Calculated properties

When Zr2SiO3 (space group P-6m2) is calculated with DFT (PBEsol), the cell volume V is 77.55 Å³ and the number of formula units Z is 1. We ran r2SCAN+rVV10 on Na3AsSe4 (space group I-43m) and found that its cell volume V (16 atoms) is 389.4 Å³. When Hf2Co2SnSb (space group P321) is calculated with r2SCAN meta-GGA, the cell volume V (18 atoms) is 310.3 Å³. We ran HSE06+D3 on Mo3S5Te (space group Cm) and found that its cell volume V (Z = 2) is 342.6 Å³. We ran r2SCAN+rVV10 on Y4Ge3 (space group I-43d) and found that its cell volume V is 685.2 Å³, its number of atoms in the cell is 28 and its volume per atom is 24.47 Å³. When Cu3Se2 (space group P-421m) is calculated with PET-MAD-S 1.6 (machine-learned potential), the cell volume V (10 atoms) is 173.4 Å³. We ran r2SCAN+rVV10+SOC on Rb2PbO3 (space group Cmc21) and found that its cell volume V (Z = 4) is 478.1 Å³. When PbSe (lead(II) selenide) (space group P63mc) is calculated with optPBE-vdW, the cell volume V (Z = 4) is 272.6 Å³ and the volume per atom is 34.08 Å³. We ran HSE12s on CaCu2Al (space group R-3m) and found that its cell volume V (hexagonal axes, Z = 3) is 239.0 Å³. When T2-MgAl2C2 is calculated with r2SCANh, the cell volume V (5 atoms) is 56.70 Å³. When LT-TiPtGe is calculated with r2SCAN+rVV10, the cell volume V (Z = 4) is 209.4 Å³. We ran PBE+D3(BJ) on rocksalt germanium carbide and found that its cell volume V is 81.84 Å³, its number of atoms in the cell is 8 and its volume per atom is 10.23 Å³.